Simulation summary

Ag2SnSeS2 (Cmc2_1), F at the Se position (F(Se)), in the growth environment that most promotes this defect / r2SCAN+rVV10 with HSE06 band edges / formation energy (charge +1, Fermi level at VBM) 0.89 eV / formation energy (charge 0, Fermi level at VBM) 1.46 eV / formation energy (charge -1, Fermi level at VBM) 2.06 eV
MgTe (R-3m), sheet, 1 layer / G0W0+BSE / binding energy of the first direct exciton 0.838 eV
lead(II) zirconate (PbZrO3) (P4mm) / r2SCAN / refractive index for light polarized perpendicular to the c axis 2.375 / n (E ∥ c) 2.314 [experimental value: PbZrO3 (Pbam): refractive index 2.2 (at 589 nm, greatest principal value), refractive index 2.16 (at 589 nm, least principal value)]
TlBa2Cu2AmO7 (Pmm2) / r2SCAN+U / electron occupation of the 2p subshell per oxygen atom 5.0 / occupied O 2p band center relative to the Fermi level -3.31 eV
TiAu2Zn3 (C2/m) / r2SCAN / average QTAIM charge of Ti 1.32 e / average QTAIM charge of Au -1.11 e / average QTAIM charge of Zn 0.30 e
terbium trialuminide (TbAl3) (R-3m) / r2SCAN / bulk modulus B0 81 GPa
crystalline Hf3Au on top of Al2O3 / r2SCAN (remark: a learned potential made the glass) / electrode work function (WF) after interface cleavage 3.776 eV / unrelaxed work of adhesion 3.699 J/m2
Bi2In4S9 (001)/CeO2 (110) interface / r2SCAN+rVV10 with HSE06 band edges / valence band lineup (Bi2In4S9 measured from CeO2) 1.75 eV